Simulation summary

Tm5Ge3C (space group P63/mcm) / DFT (r2SCAN) / shortest Tm–C bond length 2.42 angstrom / shortest Tm–Ge bond length 2.96 angstrom
VSr$_{2}$S$_{4}$ (space group Pnn2, orthorhombic) / r2SCAN+rVV10 / shortest V–S bond length 2.19 angstrom / shortest Sr–S bond length 2.86 angstrom
BaVBF$_{10}$ (space group Pnma, orthorhombic) / DFT (r2SCAN) / shortest B–F bond length 1.40 angstrom / shortest V–F bond length 1.74 angstrom / shortest Ba–F bond length 2.62 angstrom
V$_{4}$MnCu$_{3}$O$_{14}$ (space group P1, triclinic) / r2SCAN+U / shortest V–O bond length 1.65 angstrom / shortest Cu–O bond length 1.91 angstrom / shortest Mn–O bond length 2.03 angstrom
AlCuCa$_{2}$ (space group Amm2, orthorhombic) / DFT (r2SCAN) / shortest Cu–Al bond length 2.42 angstrom / shortest Ca–Al bond length 3.11 angstrom / shortest Ca–Cu bond length 3.14 angstrom
Y5Sc4Pd4 (space group I4/m) / DFT (r2SCAN) / shortest Sc–Pd bond length 2.66 angstrom / shortest Y–Pd bond length 3.00 angstrom
AlZn$_{5}$Ag$_{6}$ (space group Cmmm, orthorhombic) / DFT (r2SCAN) / shortest Ag–Zn bond length 2.71 angstrom / shortest Ag–Al bond length 2.73 angstrom
Ga$_{5}$RhHf (space group P4/mmm, tetragonal) / DFT (r2SCAN) / shortest Rh–Ga bond length 2.51 angstrom / nearest-neighbour Ga–Ga distance 2.73 angstrom / shortest Hf–Ga bond length 2.86 angstrom
Ti$_{2}$Te$_{3}$Se (space group Pm, monoclinic) / r2SCAN+rVV10 / shortest Ti–Se bond length 2.54 angstrom / shortest Ti–Te bond length 2.75 angstrom
rhombohedral Li3Ag(NO3)4 (space group R32, #155) / DFT (r2SCAN) / shortest N–O bond length 1.25 angstrom / shortest Li–O bond length 2.05 angstrom / shortest Ag–O bond length 2.45 angstrom
strontium phosphinate (space group C2/c, monoclinic) / r2SCAN+rVV10 / shortest H–P bond length 1.41 angstrom / shortest P–O bond length 1.51 angstrom / shortest Sr–O bond length 2.60 angstrom
BiMg$_{15}$ (space group P-6m2, hexagonal) / DFT (r2SCAN) / nearest-neighbour Mg–Mg distance 3.15 angstrom / shortest Mg–Bi bond length 3.20 angstrom
AuCuRb$_{2}$H$_{6}$ (space group I4/mmm, tetragonal) / DFT (r2SCAN) / shortest Cu–H bond length 1.54 angstrom / shortest Au–H bond length 1.66 angstrom / shortest Rb–H bond length 2.97 angstrom
PtNbB (space group Cmcm, orthorhombic) / DFT (r2SCAN) / nearest-neighbour B–B distance 1.80 angstrom / shortest Pt–B bond length 2.30 angstrom / shortest Nb–B bond length 2.43 angstrom
CmS (space group Fm-3m, cubic) / DFT (r2SCAN) / closest curium–sulfur separation 2.81 angstrom
Ni$_{7}$Ca$_{3}$Si$_{2}$ (space group R-3m, rhombohedral) / DFT (r2SCAN) / shortest Ni–Si bond length 2.27 angstrom / nearest-neighbour Ni–Ni distance 2.51 angstrom / shortest Ca–Si bond length 2.98 angstrom / shortest Ca–Ni bond length 2.99 angstrom
AuNi$_{4}$Ti (space group F-43m, cubic) / DFT (r2SCAN) / nearest-neighbour Ni–Ni distance 2.35 angstrom / shortest Ni–Au bond length 2.76 angstrom / shortest Ti–Ni bond length 2.76 angstrom
Al$_{2}$Mo$_{3}$GeSi$_{3}$ (space group C2, monoclinic) / DFT (r2SCAN) / shortest Al–Si bond length 2.54 angstrom / shortest Mo–Ge bond length 2.56 angstrom / shortest Mo–Si bond length 2.57 angstrom
AmSeS (space group P21/c) / DFT (r2SCAN) / nearest-neighbour Se–Se distance 2.56 angstrom / shortest Am–S bond length 2.83 angstrom
Y$_{5}$GeSe$_{5}$ (space group C2/m, monoclinic) / r2SCAN+rVV10 / shortest Y–Se bond length 2.81 angstrom / shortest Y–Ge bond length 2.82 angstrom
tellurium(IV) oxide (space group Fdd2, orthorhombic) / DFT (r2SCAN) / shortest Te–O bond length 1.89 angstrom
C$_{4}$H$_{16}$N$_{10}$O$_{6}$Se (space group P-1, triclinic) / r2SCAN+rVV10 / shortest H–O bond length 0.98 angstrom / shortest H–N bond length 1.01 angstrom / shortest C–N bond length 1.31 angstrom / shortest O–Se bond length 1.64 angstrom
CsSrBiBr6 (space group P312) / r2SCAN+rVV10 / shortest Bi–Br bond length 2.87 angstrom / shortest Sr–Br bond length 3.04 angstrom / shortest Cs–Br bond length 3.56 angstrom
In$_{2}$Au$_{6}$Pd (space group C2/m, monoclinic) / DFT (r2SCAN) / shortest Pd–In bond length 2.81 angstrom / shortest Au–In bond length 2.86 angstrom / nearest-neighbour Au–Au distance 2.89 angstrom